DFT results

r2SCAN predicts that Ir3 Ru1 Si4 Y2 in P$\bar{4}$m2, no. 115 has an electric field gradient (EFG) V$_{zz}$ at yttrium nuclei of 2.07 ×10²¹ V/m², an asymmetry parameter η of the Y EFG tensor of 0.08, an electric field gradient (EFG) V$_{zz}$ at ruthenium nuclei of 9.27 ×10²¹ V/m², an asymmetry parameter η of the Ru EFG tensor of 0.00, a magnitude of e²qQ/h at the Ru site of 103 MHz and a highest Ru NQR frequency of 30.9 MHz.
r2SCAN+rVV10 gives Ba1 Br1 S1 Tl1 in R3m, no. 160 an electric field gradient (EFG) V$_{zz}$ at sulfur nuclei of -0.39 ×10²¹ V/m², an asymmetry parameter η of the S EFG tensor of 0.00, a magnitude of e²qQ/h at the S site of 0.654 MHz, a highest S NQR frequency of 0.327 MHz, an electric field gradient (EFG) V$_{zz}$ at bromine nuclei of 0.99 ×10²¹ V/m² and an asymmetry parameter η of the Br EFG tensor of 0.00.
r2SCAN predicts that rhombohedral AgBiSe$_2$ has an electric field gradient (EFG) V$_{zz}$ at selenium nuclei of 0.22 ×10²¹ V/m² and an asymmetry parameter η of the Se EFG tensor of 0.00.
r2SCAN+rVV10 predicts that KNaPt(CN)4·3H2O in Cc has an electric field gradient (EFG) V$_{zz}$ at potassium nuclei of -1.84 ×10²¹ V/m², an asymmetry parameter η of the K EFG tensor of 0.68, a magnitude of e²qQ/h at the K site of 2.69 MHz, a highest K NQR frequency of 1.45 MHz, an electric field gradient (EFG) V$_{zz}$ at sodium nuclei of 0.81 ×10²¹ V/m² and an asymmetry parameter η of the Na EFG tensor of 0.68.
r2SCAN gives Co1 Ir1 S4 in P2$_1$/c, no. 14 an electric field gradient (EFG) V$_{zz}$ at cobalt nuclei of -2.45 ×10²¹ V/m², an asymmetry parameter η of the Co EFG tensor of 0.89, a magnitude of e²qQ/h at the Co site of 24.9 MHz and a highest Co NQR frequency of 4.88 MHz.
r2SCAN gives La4 N5 Nb1 in I4, no. 79 an electric field gradient (EFG) V$_{zz}$ at lanthanum nuclei of -11.3 ×10²¹ V/m², an asymmetry parameter η of the La EFG tensor of 0.75, a magnitude of e²qQ/h at the La site of 56.2 MHz, a highest La NQR frequency of 11.3 MHz, an electric field gradient (EFG) V$_{zz}$ at niobium nuclei of 14.7 ×10²¹ V/m² and an asymmetry parameter η of the Nb EFG tensor of 0.00.
r2SCAN gives Fe2 Ir3 Zn1 in P4/mmm, no. 123 an electric field gradient (EFG) V$_{zz}$ at iron nuclei of 0.81 ×10²¹ V/m², an asymmetry parameter η of the Fe EFG tensor of 0.00, an electric field gradient (EFG) V$_{zz}$ at zinc nuclei of -0.59 ×10²¹ V/m², an asymmetry parameter η of the Zn EFG tensor of 0.00, a magnitude of e²qQ/h at the Zn site of 1.73 MHz and a highest Zn NQR frequency of 0.519 MHz.
r2SCAN+rVV10 gives C15H6F4INO in P21 an electric field gradient (EFG) V$_{zz}$ at oxygen nuclei of 18.4 ×10²¹ V/m², an asymmetry parameter η of the O EFG tensor of 0.79, a magnitude of e²qQ/h at the O site of 11.4 MHz, a highest O NQR frequency of 3.11 MHz, an electric field gradient (EFG) V$_{zz}$ at nitrogen nuclei of -7.21 ×10²¹ V/m² and an asymmetry parameter η of the N EFG tensor of 0.27.
r2SCAN+U gives Co1 Nb2 O6 in C2/m, no. 12 an electric field gradient (EFG) V$_{zz}$ at cobalt nuclei of 8.41 ×10²¹ V/m², an asymmetry parameter η of the Co EFG tensor of 0.94, a magnitude of e²qQ/h at the Co site of 85.4 MHz and a highest Co NQR frequency of 16.6 MHz.
r2SCAN+U+rVV10 predicts that C$_2$H$_{18}$CoN$_2$O$_{12}$S$_2$ in P$\bar{1}$, no. 2 has an electric field gradient (EFG) V$_{zz}$ at nitrogen nuclei of 2.65 ×10²¹ V/m², an asymmetry parameter η of the N EFG tensor of 0.33, a magnitude of e²qQ/h at the N site of 1.31 MHz, a highest N NQR frequency of 1.09 MHz, an electric field gradient (EFG) V$_{zz}$ at cobalt nuclei of -9.15 ×10²¹ V/m² and an asymmetry parameter η of the Co EFG tensor of 0.86.
r2SCAN gives Pt2As in P63/mmc an electric field gradient (EFG) V$_{zz}$ at arsenic nuclei of 0.82 ×10²¹ V/m², an asymmetry parameter η of the As EFG tensor of 0.00, a magnitude of e²qQ/h at the As site of 6.17 MHz and a highest As NQR frequency of 3.09 MHz.
r2SCAN+U predicts that Rb2Li2CoO4 in P-1 has an electric field gradient (EFG) V$_{zz}$ at cobalt nuclei of -5.16 ×10²¹ V/m², an asymmetry parameter η of the Co EFG tensor of 0.94, a magnitude of e²qQ/h at the Co site of 52.4 MHz and a highest Co NQR frequency of 10.2 MHz.